{"formula": "ScNi/GaN(000-1) metal-semiconductor junction", "xc": "r2SCAN with HSE06 band edges", "remark": "this method failed its lab check", "n-SBH [eV]": 0.24, "p-SBH [eV]": 2.91}
{"formula": "rhombohedral Ca2PtAl3", "sg": "#166", "xc": "r²SCAN", "average Bader volume of Ca [Å³]": 13.7, "average Bader volume of Pt [Å³]": 34.1, "average Bader volume of Al [Å³]": 18.9}
{"formula": "tetragonal Fr2Th(AsO4)2", "sg": "#141", "xc": "r²SCAN", "shortest As–O bond length [Å]": 1.69, "shortest Th–O bond length [Å]": 2.38, "shortest Fr–O bond length [Å]": 3.06}
{"formula": "Si6C5Sn", "sg": "P3m1", "case": "at 0.5 GPa", "xc": "r2SCAN+rVV10", "average volume per atom [Å3/atom]": 12.6}